crystal	symmetry	case	theory	remark	result
InGa₂Al₃As₆	No. 156	+1.6% uniaxial strain along [11-20]	MACE-MPA-0+D3(BJ) (machine-learned potential)	-	strain energy 1.590 meV per atom; uniaxial stress (tension positive) 1.332 GPa
CuFe(PO₄)₂	No. 146	-	r2SCAN+U	-	bulk modulus K 133 GPa
Sc4NiRu3	P4/mmm	-	r2SCAN	-	resistivity–mean free path product along the worst axis 12.8 ×10⁻¹⁶ Ω m²
(HfO₂)₀.₈₆₆(SiO₂)₀.₁₀₃(La₂O₃)₀.₀₃₁ glass	-	-	r2SCAN+rVV10	a learned potential made the glass	volumetric mass density 8.579 g cm⁻³; Young's modulus 133.273 GPa; average cation coordination number 6.204; mean bond distance 2.104 Å; formation energy -3.653 eV/atom
Ca3Tl5	Cmcm	-	r2SCAN+rVV10	-	bulk modulus K 39 GPa
FeCrO₄F	No. 15	-	HSE06	-	high-frequency dielectric constant ε_∞ 4.14; refractive index (RI) 2.04; birefringence 0.252; sub-gap reflectivity R 0.116; electronic polarizability 11.3 Å³ per formula unit
NiRh₆Ga₅	No. 71	-	r2SCAN	-	resistivity–mean free path product along the worst axis 44.3 ×10⁻¹⁶ Ω m²
Mg₁₄CoMnO₁₆	No. 47	-	r2SCAN+U	-	average Bader volume of Mg 4.5 Å^3; average Bader volume of Co 8.8 Å^3; average Bader volume of Mn 8.9 Å^3; average Bader volume of O 13.8 Å^3
CaCu₂Sb₂O₄Se₂	No. 139	-	r2SCAN+D3(BJ)-ATM	-	DOS within ~0.4 eV of E_F 0.343 states/eV per atom
YAg₂ScSe₄	No. 10	-	r2SCAN	-	modulus of rigidity (G) 16.1 GPa; Young's modulus 44.5 GPa; Poisson's ratio (μ) 0.38; ρ_calc 5.97 g cm⁻³; modulus of hydrostatic compression 63.2 GPa; universal elastic anisotropy index 4.4
SmMn(SeO3)2Cl	P-1	-	r2SCAN+U	-	total mag. moment w/o 4f contribution 5 μB per formula unit; magnetisation excluding the 4f contribution 0.33 T
NiGe/InP(001) Schottky junction	-	-	r2SCAN	-	γ_int 0.958 J m-2
AgVNO₅	No. 5	no spin	r2SCAN+U+rVV10	-	calculated E_g (direct) 0.71 eV
CaRe2O8	P-3m1	-	LDA+U	doubtful: it relaxed to a cell whose proportions differ from the given one's by over 8%	hole effective mass (harmonic mean over directions) 2.865 m0; Hill shear modulus 21.57 GPa; polycrystalline Young's modulus (Hill) 55.81 GPa; elastic stiffness c11 112.2 GPa; elastic stiffness c12 41.33 GPa
Ag₃Bi₃InS₈	No. 166	-	r2SCAN	-	modulus of rigidity (G) 19.9 GPa; Young's modulus 54.1 GPa; Poisson's ratio (μ) 0.36; ρ_calc 6.45 g cm⁻³; modulus of hydrostatic compression 63.1 GPa; universal elastic anisotropy index 0.66
Fe₂OsAl₂Si₃	No. 2	-	r2SCAN	-	bulk modulus K 192 GPa